DFT results

crystal, symmetry, system, functional, result
BaAuN, C2/m, -, r²SCAN+rVV10, E_hull 77 meV/atom; cohesive energy 4.30 eV atom⁻¹; density of states at the Fermi level 0.14 per eV per atom; Sommerfeld constant without mass enhancement 0.96 mJ/(mol K²); ρ_calc 8.10 g cm⁻³; spin-orbit-corrected formation energy per atom -0.681 eV atom⁻¹
YAu2Al2, P4/nmm, -, DFT-r2SCAN, E_hull 0.0 meV/atom; cohesive energy 4.42 eV atom⁻¹; density of states at the Fermi level 0.40 per eV per atom; Sommerfeld constant without mass enhancement 4.70 mJ/(mol K²); ρ_calc 9.16 g cm⁻³; spin-orbit-corrected formation energy per atom -0.820 eV atom⁻¹
Mg4AuSn, R-3m, -, DFT-r2SCAN, E_hull 61 meV/atom; cohesive energy 2.58 eV atom⁻¹; density of states at the Fermi level 0.37 per eV per atom; Sommerfeld constant without mass enhancement 5.22 mJ/(mol K²); ρ_calc 4.81 g cm⁻³; spin-orbit-corrected formation energy per atom -0.339 eV atom⁻¹
Y2Co4Si3P, P4mm, +2% uniaxial strain parallel to [110], PBEsol+DMFT, Sommerfeld constant 29.32 mJ/(mol K²)